{"compound": "Ac2BiRb3S6", "space_group": "C2/m, No. 12", "system": "vacant Rb site, 2a site (0, 0, 0), most favorable growth conditions for the defect", "method": "r2SCAN+rVV10 with HSE06 band edges", "formation energy with Fermi level in mid gap [eV]": 0.38}
{"compound": "Er3Fe4Ge4", "space_group": "Immm, No. 71", "method": "r2SCAN", "remark": "4f moments left out", "log moment slope with log volume": 0.70, "hydrostatic bulk modulus [GPa]": 106}
{"compound": "Cl6InNaRb2", "space_group": "Fm-3m, No. 225", "method": "r2SCAN+rVV10", "field gradient Vzz (Rb) [×10²¹ V/m²]": 0.00, "field gradient Vzz (Na) [×10²¹ V/m²]": 0.00, "field gradient Vzz (In) [×10²¹ V/m²]": 0.00, "field gradient Vzz (Cl) [×10²¹ V/m²]": 10.8, "field gradient's asymmetry (Cl)": 0.00, "quadrupole coupling size (Cl) [MHz]": 21.3}
{"compound": "LaNiPtY", "space_group": "Amm2, No. 38", "method": "r2SCAN", "width of hyperbolic range [eV]": 0.00, "mean interband ε2 from 800 to 2500 nm": 29}
{"compound": "Rb2LiAuH6", "space_group": "I4/mmm", "system": "-1% uniaxial strain along [100]", "method": "r2SCAN", "remark": "doubtful: two programs disagree under PBEsol", "electron effective mass [m_e]": 0.96}
{"compound": "Y2GeO5(10-1) covered by VN(100)", "method": "r2SCAN+rVV10 with HSE06 band edges", "remark": "this method failed a lab check: a barrier's change between two metals on one substrate", "electron barrier [eV]": 1.61, "hole barrier [eV]": 4.25}
{"compound": "CsNiMnCl6", "space_group": "C2", "method": "r2SCAN+U+rVV10", "largest spin moment within a sphere [μB]": 3.80}
{"compound": "MgFe2O4", "space_group": "Cmcm", "method": "r2SCAN with spin–orbit coupling", "magnetic anisotropy constant [MJ/m³]": 0.76, "magnetic anisotropy energy [meV per magnetic atom]": 0.16, "expt.": "MgFe2O4 (Fd-3m): magnetic anisotropy constant -0.004 MJ/m³ (K1, approximate)"}
{"compound": "Ca2Pd12Si7", "space_group": "P-3", "method": "r2SCAN", "mean Bader charge (Ca) [e]": 1.40, "mean Bader charge (Pd) [e]": -0.55, "mean Bader charge (Si) [e]": 0.54}
{"compound": "silver tetrachloroaurate", "space_group": "C2/c, No. 15", "system": "Pr at the Ag position", "method": "r2SCAN+rVV10 with HSE06 band edges", "unpaired electrons outside 4f shells (charge +2)": 0.00, "unpaired electrons outside 4f shells (charge +1)": 1, "unpaired electrons outside 4f shells (charge 0)": 2}
{"compound": "Mn12Si5", "space_group": "R32, No. 155", "method": "PET-OMat-S (machine-learned potential)", "bulk modulus [GPa]": 161}
{"compound": "RhTa", "space_group": "Cmcm, No. 63", "method": "r2SCAN+rVV10", "theoretical band gap [eV]": 0.0, "expt.": "RhTa (phase not stated): band gap 0 eV (a metal, no gap)"}